{"formula": "Be8Mg3SnTe12", "sg": "P1", "xc": "HSEsol", "cell volume V (24 atoms) [Å³]": 610.6, "volume per atom [Å³]": 25.44}